DFT results

Formula	Symmetry	System	Method	Result
CrPtZn2	Fm-3m	-	r2SCAN	net magnetization 0.00 Bohr magnetons per atom
PaGaNaCl6	P-31c	-	HSE06	calculated smallest direct gap 3.39 eV
MoNbS3Se	P3m1	+1.5% strain applied along the [11-20] axis	r²SCAN+D3(BJ)	lowest zone-center optical phonon frequency (negative if imaginary) 25.48 cm-1
ordered CaAuIn0.5Al1.5	Cm	-	r2SCAN	reflectance at a wavelength of 450 nm 59 %; reflectance at a wavelength of 550 nm 53 %; reflectance at a wavelength of 633 nm 55 %; reflectance at a wavelength of 650 nm 55 %
AlZn4Cu3Y2	P-4m2	-	r2SCAN	calculated band-gap energy 0.00 eV
ordered Sc0.25In0.5Al0.25N	P4/mmm	-	PBEsol	B_0 201 GPa
K2TeBr4I2	I4/m	+3% (001) biaxial strain	r2SCAN	lowest zone-center optical phonon frequency (negative if imaginary) 12.85 cm-1; mean electronic dielectric constant ε_∞ 3.949; orientationally averaged refractive index in the long-wavelength limit 1.987; n_e − n_o 0.178
InZrHf2	P4/mmm	-	r2SCAN	electric field gradient V_zz at Hf -12.3 ×10²¹ V/m²; asymmetry parameter of the electric field gradient at Hf 0.03; Hf quadrupolar coupling constant C_Q (absolute value) 998 MHz; position of the highest-frequency peak in the hafnium NQR spectrum 214 MHz; electric field gradient V_zz at Zr -3.97 ×10²¹ V/m²; asymmetry parameter of the electric field gradient at Zr 0.00
Na2FeH2F8	C2/m	-	r²SCAN+U	average spin moment per Fe atom including induced moments 4 μB
SnBi4S7	P21/m	-	r²SCAN+SOC	valence-band spin splitting 0.00 meV; spin-splitting coefficient α_VB 0.00 eV Å; spin splitting of the conduction band 0.00 meV; spin-splitting parameter α of the conduction band 0.00 eV Å
C6H6CuN5	Pmmn	electrons as charge carriers	HSE06+SOC	(PF/τ)_max (300 K) 9.2 ×10¹⁰ W/(m K² s); (PF/τ)_max (600 K) 21 ×10¹⁰ W/(m K² s); (PF/τ)_max (900 K) 29 ×10¹⁰ W/(m K² s)
cubic dicalcium germanide	-	Y_{Ca} defect, optimal growth conditions for forming the defect	r²SCAN with HSE06 band edges	defect formation energy ΔH_D,q (q = +1, E_F = E_V) -0.78 eV; defect formation energy ΔH_D,q (q = 0, E_F = E_V) 0.23 eV